{"compound": "LaNiAl3", "space_group": "Pnma", "method": "r²SCAN", "cell volume V [Å³]": 374.2, "number of formula units Z": 4, "volume per atom [Å³]": 18.71}